First-principles data

Ta<sub>2</sub>Nb<sub>4</sub>C<sub>3</sub>As<sub>3</sub> (space group C2/c)
functional: r²SCAN
zz component of the Ta electric-field-gradient tensor in its principal axis system: 4.10 ×10²¹ V/m²
Ta-site field-gradient asymmetry parameter: 0.25
absolute value of eQV_zz/h at the tantalum nucleus: 314 MHz
highest Ta NQR frequency: 66.9 MHz